Calculated properties

- ordered Mg0.5Zn0.5S in Pmc2_1, (010) surface plane, film thickness 6.8 Å: HSE06+BSE binding energy of the lowest direct exciton 0.912 eV, energy of the lowest bright exciton 3.106 eV
- Fm-3m CaF2(111) on C2/m Zn2V2O7(110): r2SCAN+rVV10 with HSE06 band edges valence offset (film less substrate) -2.39 eV, conduction offset (film less substrate) 3.65 eV
- BeCaO2 in I-42d, +1.5% biaxial strain in the (001) plane: HSE06 lattice constant a 5.088 Å, lattice constant c 6.331 Å, density 3.286 g/cm³, mean distance to the nearest neighbour 1.842 Å, shortest distance from Be to its first shell of neighbours 1.678 Å, longest distance from Be to its first shell of neighbours 1.678 Å
- C12H9ClN4Pt in C2/c: r2SCAN+rVV10 electron density of states mass 5.8 m_e, effective density of conduction states at 300 K 3.5e+20 per cm³, distance to the next conduction band 0.13 eV, hole mass 29 m_e, hole density of states mass 13 m_e, effective density of valence states at 300 K 1.1e+21 per cm³
- YScRh in P21/m: r2SCAN field gradient Vzz (Y) 1.93 ×10²¹ V/m², field gradient's asymmetry (Y) 0.48, field gradient Vzz (Sc) -0.76 ×10²¹ V/m², field gradient's asymmetry (Sc) 0.17, quadrupole coupling size (Sc) 4.06 MHz, highest NQR line (Sc) 0.866 MHz
- AgSrTeI in R-3m: HSE06 computed layer band gap 2.70 eV
- C10H10BrNO3S in P-1: HSE06 computed band gap 3.34 eV
- Ni2CoIrSi2 in P4mm, with the lattice vectors of IrPdNi2Si2: SevenNet-l3i5 (machine-learned potential) (remark: without LO-TO splitting) top optical phonon 452 cm-1
- AlGaSr2Se5 in Cmc2_1, H_{i}: HSE06 transition level above valence band (+1/-1) 1.49 eV, transition level below conduction band (+1/-1) 0.78 eV
- CuFe2P3O12 in C2/c: r2SCAN+U states at the Fermi level per eV per atom of its element (Cu 3d) 0.12, states at the Fermi level per eV per atom of its element (Fe 3d) 0.16, states at the Fermi level per eV per atom of its element (P 3p) 0.006, states at the Fermi level per eV per atom of its element (O 2p) 0.34
- ordered PbGe0.4Si0.6 in Imm2: rev-vdW-DF2 density of states within about 0.2 eV of the Fermi level 0.392 states/eV per atom
- VAlGaInAs4 in Pm: r2SCAN shortest distance from As to its first shell of neighbours 2.447 Å, longest distance from As to its first shell of neighbours 2.626 Å